crystal & space group & method & result \\
\hline
CmCr$_{2}$B$_{6}$ & Immm & r2SCAN & imaginary dielectric function ε$_{2}$ (interband only) at 3 eV 14; imaginary dielectric function ε$_{2}$ (interband only) at 5 eV 9.9 \\
chalcopyrite TlCuS$_{2}$ & - & r2SCAN & imaginary dielectric function ε$_{2}$ (interband only) at 3 eV 4.3; imaginary dielectric function ε$_{2}$ (interband only) at 5 eV 7.4 \\
ordered Ba$_{2}$Sb$_{0.5}$P$_{0.5}$ & P4/mmm & r²SCAN+rVV10 & imaginary dielectric function ε$_{2}$ (interband only) at 0.5 eV 12; imaginary dielectric function ε$_{2}$ (interband only) at 0.75 eV 2.0; imaginary dielectric function ε$_{2}$ (interband only) at 1 eV 2.3; imaginary dielectric function ε$_{2}$ (interband only) at 1.25 eV 2.1; imaginary dielectric function ε$_{2}$ (interband only) at 1.5 eV 4.0; imaginary dielectric function ε$_{2}$ (interband only) at 2 eV 4.0 \\
ZrTiBi & Cmcm & r2SCAN & imaginary dielectric function ε$_{2}$ (interband only) at 0.5 eV 58; imaginary dielectric function ε$_{2}$ (interband only) at 0.75 eV 44; imaginary dielectric function ε$_{2}$ (interband only) at 1 eV 29; imaginary dielectric function ε$_{2}$ (interband only) at 1.25 eV 27; imaginary dielectric function ε$_{2}$ (interband only) at 1.5 eV 27; imaginary dielectric function ε$_{2}$ (interband only) at 2 eV 19 \\
SrMgIrZn$_{2}$ & P4/mmm & r2SCAN & imaginary dielectric function ε$_{2}$ (interband only) at 3 eV 9.8; imaginary dielectric function ε$_{2}$ (interband only) at 5 eV 6.4 \\
ScIr2Al2 & P4/mbm & r2SCAN & imaginary dielectric function ε$_{2}$ (interband only) at 0.5 eV 65; imaginary dielectric function ε$_{2}$ (interband only) at 0.75 eV 46; imaginary dielectric function ε$_{2}$ (interband only) at 1 eV 32; imaginary dielectric function ε$_{2}$ (interband only) at 1.25 eV 23; imaginary dielectric function ε$_{2}$ (interband only) at 1.5 eV 20; imaginary dielectric function ε$_{2}$ (interband only) at 2 eV 14 \\
Mn$_{2}$Co$_{2}$NiPtAl$_{2}$ & P$\bar{4}$m2 & r2SCAN & imaginary dielectric function ε$_{2}$ (interband only) at 0.5 eV 19; imaginary dielectric function ε$_{2}$ (interband only) at 0.75 eV 9.8; imaginary dielectric function ε$_{2}$ (interband only) at 1 eV 7.1; imaginary dielectric function ε$_{2}$ (interband only) at 1.25 eV 7.4; imaginary dielectric function ε$_{2}$ (interband only) at 1.5 eV 8.7; imaginary dielectric function ε$_{2}$ (interband only) at 2 eV 18 \\
Pt6AgZn & P4/mmm & r2SCAN & imaginary dielectric function ε$_{2}$ (interband only) at 0.5 eV 92; imaginary dielectric function ε$_{2}$ (interband only) at 0.75 eV 75; imaginary dielectric function ε$_{2}$ (interband only) at 1 eV 63; imaginary dielectric function ε$_{2}$ (interband only) at 1.25 eV 29; imaginary dielectric function ε$_{2}$ (interband only) at 1.5 eV 28; imaginary dielectric function ε$_{2}$ (interband only) at 2 eV 21 \\
Pd$_{3}$In & Pmmn & r2SCAN & imaginary dielectric function ε$_{2}$ (interband only) at 0.5 eV 61; imaginary dielectric function ε$_{2}$ (interband only) at 0.75 eV 30; imaginary dielectric function ε$_{2}$ (interband only) at 1 eV 25; imaginary dielectric function ε$_{2}$ (interband only) at 1.25 eV 26; imaginary dielectric function ε$_{2}$ (interband only) at 1.5 eV 24; imaginary dielectric function ε$_{2}$ (interband only) at 2 eV 17 \\
TiNbPt$_{14}$ & P4/mmm & r2SCAN & imaginary dielectric function ε$_{2}$ (interband only) at 3 eV 18; imaginary dielectric function ε$_{2}$ (interband only) at 5 eV 6.1 \\
CaZnSb$_{2}$ & I4/mmm & r²SCAN+rVV10 & imaginary dielectric function ε$_{2}$ (interband only) at 3 eV 31; imaginary dielectric function ε$_{2}$ (interband only) at 5 eV 9.7 \\
Y2Cu4ZnSi3 & P-4m2 & r2SCAN & imaginary dielectric function ε$_{2}$ (interband only) at 0.5 eV 74; imaginary dielectric function ε$_{2}$ (interband only) at 0.75 eV 39; imaginary dielectric function ε$_{2}$ (interband only) at 1 eV 22; imaginary dielectric function ε$_{2}$ (interband only) at 1.25 eV 18; imaginary dielectric function ε$_{2}$ (interband only) at 1.5 eV 15; imaginary dielectric function ε$_{2}$ (interband only) at 2 eV 12 \\
Sc$_{4}$Ru$_{3}$Ag & R$\bar{3}$m & r2SCAN & imaginary dielectric function ε$_{2}$ (interband only) at 0.5 eV 100; imaginary dielectric function ε$_{2}$ (interband only) at 0.75 eV 42; imaginary dielectric function ε$_{2}$ (interband only) at 1 eV 32; imaginary dielectric function ε$_{2}$ (interband only) at 1.25 eV 23; imaginary dielectric function ε$_{2}$ (interband only) at 1.5 eV 15; imaginary dielectric function ε$_{2}$ (interband only) at 2 eV 12 \\
Ca2Ir2Zn3Al & Cm & r2SCAN & imaginary dielectric function ε$_{2}$ (interband only) at 0.5 eV 63; imaginary dielectric function ε$_{2}$ (interband only) at 0.75 eV 47; imaginary dielectric function ε$_{2}$ (interband only) at 1 eV 32; imaginary dielectric function ε$_{2}$ (interband only) at 1.25 eV 25; imaginary dielectric function ε$_{2}$ (interband only) at 1.5 eV 23; imaginary dielectric function ε$_{2}$ (interband only) at 2 eV 23 \\
Ca$_{3}$Ni$_{2}$Zn$_{4}$ & C2/m & r2SCAN & imaginary dielectric function ε$_{2}$ (interband only) at 0.5 eV 79; imaginary dielectric function ε$_{2}$ (interband only) at 0.75 eV 45; imaginary dielectric function ε$_{2}$ (interband only) at 1 eV 30; imaginary dielectric function ε$_{2}$ (interband only) at 1.25 eV 26; imaginary dielectric function ε$_{2}$ (interband only) at 1.5 eV 19; imaginary dielectric function ε$_{2}$ (interband only) at 2 eV 14 \\
Ba$_{2}$NiRh & R3m & r²SCAN+rVV10 & imaginary dielectric function ε$_{2}$ (interband only) at 3 eV 11; imaginary dielectric function ε$_{2}$ (interband only) at 5 eV 3.7 \\
Hf2TaNi & P4/mmm & r2SCAN & imaginary dielectric function ε$_{2}$ (interband only) at 0.5 eV 70; imaginary dielectric function ε$_{2}$ (interband only) at 0.75 eV 65; imaginary dielectric function ε$_{2}$ (interband only) at 1 eV 48; imaginary dielectric function ε$_{2}$ (interband only) at 1.25 eV 46; imaginary dielectric function ε$_{2}$ (interband only) at 1.5 eV 41; imaginary dielectric function ε$_{2}$ (interband only) at 2 eV 27 \\
Pd2Au & Immm & r2SCAN & imaginary dielectric function ε$_{2}$ (interband only) at 3 eV 9.9; imaginary dielectric function ε$_{2}$ (interband only) at 5 eV 4.9 \\
ZrNbSb & Pnma & r2SCAN & imaginary dielectric function ε$_{2}$ (interband only) at 0.5 eV 63; imaginary dielectric function ε$_{2}$ (interband only) at 0.75 eV 44; imaginary dielectric function ε$_{2}$ (interband only) at 1 eV 32; imaginary dielectric function ε$_{2}$ (interband only) at 1.25 eV 26; imaginary dielectric function ε$_{2}$ (interband only) at 1.5 eV 26; imaginary dielectric function ε$_{2}$ (interband only) at 2 eV 21 \\
Pt$_{3}$Sn$_{2}$Ge$_{2}$ & C2/m & r2SCAN & imaginary dielectric function ε$_{2}$ (interband only) at 0.5 eV 75; imaginary dielectric function ε$_{2}$ (interband only) at 0.75 eV 48; imaginary dielectric function ε$_{2}$ (interband only) at 1 eV 43; imaginary dielectric function ε$_{2}$ (interband only) at 1.25 eV 39; imaginary dielectric function ε$_{2}$ (interband only) at 1.5 eV 33; imaginary dielectric function ε$_{2}$ (interband only) at 2 eV 22 \\
Ag$_{2}$Au$_{2}$In & C2/c & r2SCAN & imaginary dielectric function ε$_{2}$ (interband only) at 3 eV 5.6; imaginary dielectric function ε$_{2}$ (interband only) at 5 eV 3.9 \\
La3Pd4Al4 & I-43m & r2SCAN & imaginary dielectric function ε$_{2}$ (interband only) at 3 eV 8.5; imaginary dielectric function ε$_{2}$ (interband only) at 5 eV 7.1 \\
Mg$_{3}$Cu$_{5}$ & Cmmm & r2SCAN & imaginary dielectric function ε$_{2}$ (interband only) at 0.5 eV 66; imaginary dielectric function ε$_{2}$ (interband only) at 0.75 eV 21; imaginary dielectric function ε$_{2}$ (interband only) at 1 eV 8.2; imaginary dielectric function ε$_{2}$ (interband only) at 1.25 eV 4.6; imaginary dielectric function ε$_{2}$ (interband only) at 1.5 eV 4.2; imaginary dielectric function ε$_{2}$ (interband only) at 2 eV 8.2 \\
Bi$_{2}$Nb$_{3}$Se$_{6}$ & P6$_{3}$/mcm & r²SCAN+rVV10 & imaginary dielectric function ε$_{2}$ (interband only) at 3 eV 13; imaginary dielectric function ε$_{2}$ (interband only) at 5 eV 9.8 \\